## Hf₂V₃Pt [R3̄m], uniaxial [0001] strain of +1.5%
HSE06 results
lowest optical-branch frequency at the BZ center (negative for an imaginary mode): 105.1 cm⁻¹

## Sr₂Pt₂O₇ [Fd3̄m]
HSE06 results
calculated single-spin-channel band gap: 2.88 eV

## EuMn2As2 [P-3m1]
r2SCAN results
shortest Mn–As distance: 2.52 angstrom
shortest Eu–As distance: 3.09 angstrom

## AgGa5Se4S4 [P-42m]
r2SCAN results
Fröhlich polaron constant α of conduction electrons: 0.550
electron polaron binding energy: 17 meV
polaron-renormalized electron effective mass: 0.23 mₑ
α_h: 1.39
hole polaron binding energy: 43 meV
polaron-renormalized hole effective mass: 1.3 mₑ